DFT results

crystal & space group & method & principal EFG component Vzz at the Ca site [×10²¹ V/m²] & Ca quadrupolar asymmetry parameter ηQ & size of the Ca NMR quadrupolar coupling CQ [MHz] & highest Ca NQR frequency [MHz] \\
\hline
triclinic Ca₂Zn₇F₁₈ & P1̄ & r2SCAN meta-GGA & 1.97 & 0.39 & 1.95 & 0.411 \\